We ran r²SCAN+rVV10 on C22H18Cu4I4N4S2 (space group P-1) and found that its elastic stiffness constant C11 is 28.5 GPa, its elastic stiffness constant C12 is 12.9 GPa, its elastic stiffness constant C13 is 4.7 GPa, its elastic stiffness constant C22 is 22.8 GPa, its elastic stiffness constant C23 is 10.4 GPa and its elastic stiffness constant C33 is 24.9 GPa. When Ga2SeS2 (space group I41md) is calculated with r²SCAN+rVV10, the elastic stiffness constant C11 is 79.4 GPa, the elastic stiffness constant C12 is 14.5 GPa, the elastic stiffness constant C13 is 14.6 GPa, the elastic stiffness constant C33 is 56.1 GPa, the elastic stiffness constant C44 is 25.1 GPa and the elastic stiffness constant C66 is 13.0 GPa. When intermetallic Pd₅Pt (space group #12) is calculated with r2SCAN, the elastic stiffness constant C46 is -21.9 GPa. We ran r2SCAN on CaCoGa3 (space group C2/m) and found that its elastic stiffness constant C11 is 141 GPa, its elastic stiffness constant C12 is 47.9 GPa, its elastic stiffness constant C13 is 49.5 GPa, its elastic stiffness constant C22 is 144 GPa, its elastic stiffness constant C23 is 53.6 GPa and its elastic stiffness constant C33 is 140 GPa.